r2SCAN+DMFT on the frontier bands at 600 K, paramagnetic run on K2NbSe3 (P6_3/mcm, no. 193), bands: r2scan, kelvin: 600 finished: calculated electronic gap of the paramagnetic phase from dynamical mean-field theory applied to the frontier bands = 0.0 eV, persistent local magnetic moment along one axis in the paramagnetic state (frontier-band DMFT) = 1 μB